{"formula": "Pt2Si(101)/trigonal SiO2(10-10) stack", "xc": "r²SCAN+rVV10 with HSE06 band edges", "remark": "this method failed a lab check: a barrier's change between two metals on one substrate", "Schottky barrier height for electrons [eV]": 3.87, "Schottky barrier height for holes [eV]": 4.00}
{"formula": "YAg/Ge(001)", "xc": "r²SCAN with HSE06 band edges", "remark": "this method failed its lab check", "Schottky barrier height for electrons [eV]": 0.40, "Schottky barrier height for holes [eV]": 0.25}
{"formula": "Al(100)/Mg2GeO4(110) stack", "xc": "r²SCAN+rVV10 with HSE06 band edges", "remark": "this method failed a lab check: a barrier's change between two metals on one substrate", "Schottky barrier height for electrons [eV]": 0.536, "Schottky barrier height for holes [eV]": 4.71}
{"formula": "TaSi2/Si(001), with Sb segregation", "xc": "r²SCAN with HSE06 band edges", "remark": "this method failed its lab check", "Schottky barrier height for electrons [eV]": 0.39, "Schottky barrier height for holes [eV]": 0.73}
{"formula": "Ti2AlC(0001)/Ba2HfS4(001) stack", "xc": "r²SCAN+rVV10 with HSE06 band edges", "remark": "this method failed a lab check: a barrier's change between two metals on one substrate", "Schottky barrier height for electrons [eV]": -1.39, "Schottky barrier height for holes [eV]": 3.01}
{"formula": "Ag(110)/Cu2S(101) stack", "xc": "r²SCAN+rVV10 with HSE06 band edges", "remark": "this method failed a lab check: a barrier's change between two metals on one substrate", "Schottky barrier height for electrons [eV]": 0.524, "Schottky barrier height for holes [eV]": 0.792}
{"formula": "RhIn/Si(111)", "xc": "r²SCAN with HSE06 band edges", "remark": "this method failed its lab check", "Schottky barrier height for electrons [eV]": 0.72, "Schottky barrier height for holes [eV]": 0.40}
{"formula": "Cu(111)–Ca-ended orthorhombic perovskite-type CaSnO3(010) interface", "xc": "r²SCAN+rVV10 with HSE06 band edges", "Schottky barrier height for electrons [eV]": 0.748}